Within MACE-MPA-0 (machine-learned potential), AlB2-type CrB2 in P6/mmm is found to have a unit cell volume of 22.56 Å³, a number of atoms in the cell of 3 and a volume per atom of 7.520 Å³.
Within DFT (r2SCAN), LaScZn4 in P6/mmm is found to have a unit cell volume of 121.1 Å³ and a number of atoms in the cell of 6.